Simulation summary

Crystal, Symmetry, Theory, Unit cell volume (Z = 1) [Å³]
Ru3Co3CuNi, Pmm2, PET-OMat-S (machine-learned potential), 97.40